Simulation summary

Crystal & Symmetry & Theory & Result \\
\hline
tin & Cmcm & r2SCAN+D3(BJ) & volume of the unit cell 901.8 Å³; number of atoms in the cell 24 \\
MgTiNi$_2$Bi$_2$ & R3m & MACE-MPA-0 (machine-learned potential) & volume of the unit cell (hexagonal axes, 18 atoms) 353.9 Å³; volume per atom 19.66 Å³ \\
GeSb$_2$Se$_4$ & R3m & rev-vdW-DF2 & volume of the unit cell (hexagonal axes, 21 atoms) 545.8 Å³; volume per atom 25.99 Å³ \\
tetragonal perovskite barium titanium oxide & - & GGA-PBE & volume of the unit cell 67.14 Å³; number of formula units Z 1; volume per atom 13.43 Å³ \\
pyrite-type CdS$_2$ & - & PET-OMAD-S (machine-learned potential) & volume of the unit cell 248.0 Å³; number of atoms in the cell 12 \\
FeCu3Al6 & P3m1 & r²SCAN & volume of the unit cell 143.6 Å³; number of formula units Z 1; volume per atom 14.36 Å³ \\
SrHfCoAs$_2$ & I$\bar{4}$m2 & HISS & volume of the unit cell (Z = 2) 219.7 Å³ \\
Sb$_{32}$O$_{47}$Te & P1 & r2SCANh & volume of the unit cell 1462 Å³; number of atoms in the cell 80; volume per atom 18.28 Å³ \\
La2OS2 & P21/c & r²SCAN & volume of the unit cell (20 atoms) 455.8 Å³ \\
K$_3$NaCl$_8$F$_4$ & I4/mmm & PET-MAD-S 1.6 (machine-learned potential) & volume of the unit cell 743.2 Å³; number of formula units Z 2 \\
Sm2Ni3Zn & R-3m & GGA-PBE & volume of the unit cell (hexagonal axes, Z = 3) 304.7 Å³ \\
La$_3$BeCrS$_7$ & P6$_3$ & r²SCAN & volume of the unit cell 536.9 Å³; number of atoms in the cell 24 \\
Ca$_2$ZrFeO$_6$ & Fm$\bar{3}$m & GGA-PBE & volume of the unit cell (40 atoms) 480.5 Å³; volume per atom 12.01 Å³ \\
Ca$_2$HfZr$_3$Ir$_4$ & C222 & PET-OMAD-S (machine-learned potential) & volume of the unit cell 435.5 Å³; number of formula units Z 2; volume per atom 21.77 Å³ \\
Sn$_6$S$_2$Se$_3$Te & P2/m & GGA-PBEsol & volume of the unit cell 312.9 Å³; number of atoms in the cell 12; volume per atom 26.08 Å³ \\
Sc$_2$HfN$_3$ & P$\bar{3}$m1 & r2SCAN+rVV10 & volume of the unit cell 68.16 Å³; number of atoms in the cell 6 \\
La$_2$SnO$_4$ & P2$_1$/c & r2SCAN+rVV10 & volume of the unit cell (28 atoms) 493.1 Å³ \\
PbHg$_7$Zn$_{24}$S$_{32}$ & Cm & r2SCANh & volume of the unit cell (128 atoms) 2711 Å³ \\
CsSnAs$_3$O$_6$ & R3 & r²SCAN & volume of the unit cell (hexagonal axes, 33 atoms) 800.9 Å³; volume per atom 24.27 Å³ \\
rhombohedral graphite (C) & R-3m & GFN1-xTB (tight binding) & volume of the unit cell (hexagonal axes, 6 atoms) 51.31 Å³ \\
B2 ScAg & Pm-3m & GGA-PBEsol & volume of the unit cell (2 atoms) 38.73 Å³ \\
Au$_4$MnTe$_4$ & I$\bar{4}$2m & AM05 & volume of the unit cell (18 atoms) 480.3 Å³ \\
Sc$_2$SCl$_2$ & P$\bar{3}$1m & r²SCAN & volume of the unit cell 321.9 Å³; number of formula units Z 3 \\
cubic barium disilicide & - & HSE & volume of the unit cell 302.2 Å³; number of atoms in the cell 12 \\